First-principles data

According to HSEsol, the (100) surface plane of BHf (space group Cmcm, orthorhombic) (film 10.5 angstroms in thickness) has a work function Φ of 3.79 eV.

According to r2SCAN, the (01-12) surface plane of Al₄CuPd₃ (space group R3, rhombohedral) (Al-terminated, with PdAl and Pd beneath) has a work function Φ of 4.71 eV.

At the r2SCAN level, the (001) surface plane of Pd₅SbSc (space group P4/mmm, tetragonal) shows a work function Φ of 4.93 eV.

According to r2SCAN, the (110) surface plane of N₂Pt (space group Pa-3, cubic) (terminated by N2Pt (out of Pt2N2), with N beneath) has a work function Φ of 4.56 eV.

According to PBEsol, the (10-10) surface plane of Bi₂PdSn₃Sr₃ (space group P-62m, hexagonal) (film 14.1 angstroms in thickness) has a work function Φ of 3.02 eV.

According to r2SCAN, the (110) surface plane of MnPt₇ (space group Fm-3m, cubic) (MnPt₃-terminated, with 4 Pt beneath) has a work function Φ of 4.84 eV.

According to r2SCAN, the (10-10) surface plane of GeHfRu (space group P-62m, hexagonal) (Hf-terminated, with Ge beneath) has a work function Φ of 4.15 eV.

According to r2SCAN, the (01-12) surface plane of N₈Y₅Zr₃ (space group R-3m, rhombohedral) (Y₃ZrN₄-terminated, with Y₂Zr₂N₄ beneath) has a work function Φ of 1.60 eV.

According to r2SCAN, the (10-1) surface plane of N₉Ta₇ (space group C2/m, monoclinic) has a work function Φ of 3.50 eV.

At the r2SCAN level, the (001) surface plane of N₅Ta₄ (space group I4/m, tetragonal) shows a work function Φ of 2.92 eV.

At the r2SCAN level, the (010) surface plane of AsS₅Sc₇ (space group Cmcm, orthorhombic) (terminated by half a plane of Sc, with 2 Sc and As beneath) shows a work function Φ of 3.91 eV.

At the r2SCAN level, the (100) surface plane of CdCu₂S₂Se₂Sn (space group Fmm2, orthorhombic) (Cu₂Se₂-terminated, with CdSnS₂ beneath) shows a work function Φ of 5.62 eV.

At the r2SCAN level, the (10-1) surface plane of BaN₁₀Si₇ (space group Pc, monoclinic) (terminated by half a plane of Si, with N beneath) shows a work function Φ of 5.95 eV.

According to HSEsol, a (101)-oriented film of Al₄Rh₅Zr (slab thickness of about 9 Å, indexed in the ordered cell, Al atoms nearest the surface replaced with Ga) has a work function Φ of 3.79 eV.

At the r2SCAN level, the (101) surface plane of CoFe₃ (space group P4/mmm, tetragonal) shows a work function Φ of 4.21 eV.

According to r2SCAN, the (001) surface plane of MgNbPd₆ (space group P4/mmm, tetragonal) (terminated by 2 Pd, with NbPd beneath) has a work function Φ of 4.37 eV.